We ran r2SCAN on NiSi(100)/Si(111) contact with As dopant atoms on interfacial Si sites (at a coverage of 1.3 × 10¹⁴ atoms cm⁻²) (remark: a nearly equal site gives another shift; an idealized interface; this method failed its lab check) and found that its shift of the electron barrier (doped less clean) is -0.02 eV.

When WSi₂(110)/Si(111) contact with In dopant atoms on interfacial Si sites (at a coverage of 1.95 × 10¹⁴ atoms cm⁻²) is calculated with r2SCAN (remark: an idealized interface; this method failed its lab check), the shift of the electron barrier (doped less clean) is 0.14 eV.

When hydrogen in an interstitial site at the 4H-SiC(0001)/TiC(111) interface (at a coverage of 3.05 × 10¹⁴ atoms cm⁻²) is calculated with r2SCAN (remark: a nearly equal site gives another shift; a lone dopant may differ; an idealized interface; this method failed its lab check on Si and Ge), the shift of the electron barrier (doped less clean) is -0.06 eV.

We ran HSE06 on Sb in place of Si at the interface of Er3Si5(11-21) on Si(001) (1.69×10¹⁴ per cm²) (remark: a nearly equal site gives another shift; a coarse k-mesh; a lone dopant may differ; an idealized interface; the same calculation in r2SCAN failed its lab check) and found that its shift of the electron barrier (doped less clean) is -0.44 eV.